When gamma-CuCl is calculated with PET-OMat-S (machine-learned potential), the conventional cell volume is 157.8 Å³, the number of formula units Z is 4 and the volume per atom is 19.72 Å³.
We ran HSE03 on Ti2TaPd3Ge3 in Amm2 and found that its conventional cell volume (18 atoms) is 279.7 Å³.
When tetragonal TlInTe₂ in I4/mcm is calculated with SCAN, the conventional cell volume (16 atoms) is 536.6 Å³.
When PtNiSi in F-43m is calculated with GGA-PBE, the conventional cell volume (Z = 4) is 170.5 Å³ and the volume per atom is 14.21 Å³.
When Hf₂TaS₂Se₄ in P3m1 is calculated with r2SCAN+rVV10, the conventional cell volume is 208.8 Å³, the number of atoms in the cell is 9 and the volume per atom is 23.20 Å³.
When HfWO₄ in Pc is calculated with MACE-MPA-0 (machine-learned potential), the conventional cell volume is 140.8 Å³, the number of atoms in the cell is 12 and the volume per atom is 11.74 Å³.
We ran r²SCAN on Mo₅IrAl₂ in P-4m2 and found that its conventional cell volume (8 atoms) is 120.2 Å³ and its volume per atom is 15.02 Å³.
When Al₃SiCP₂N in Cm is calculated with r²SCAN, the conventional cell volume (32 atoms) is 471.4 Å³.
We ran HSE06+D3 on NaLiTe in Pnma and found that its conventional cell volume (Z = 4) is 264.1 Å³.
When GdAl₂Si₂ in P-3m1 is calculated with r²SCAN, the conventional cell volume is 101.2 Å³ and the number of formula units Z is 1.
When Be(BF₄)F in Pnma is calculated with r²SCAN, the conventional cell volume is 304.1 Å³ and the number of atoms in the cell is 28.
We ran r²SCAN on LiNbSiO₅ in Cc and found that its conventional cell volume is 385.3 Å³, its number of atoms in the cell is 32 and its volume per atom is 12.04 Å³.
We ran GGA-PBE on ScInYN₃ in P3m1 and found that its conventional cell volume (Z = 1) is 78.86 Å³.
We ran GGA-PBEsol on La₃Ag₂NiSn₃ in P-62m and found that its conventional cell volume is 214.9 Å³ and its number of atoms in the cell is 9.
We ran GFN1-xTB (tight binding) on CoNiSi₄ in P4/mmm and found that its conventional cell volume is 84.98 Å³, its number of formula units Z is 1 and its volume per atom is 14.16 Å³.
When Ta₄N₄Se₃S in I4mm is calculated with GGA-PBEsol, the conventional cell volume is 321.2 Å³ and the number of formula units Z is 2.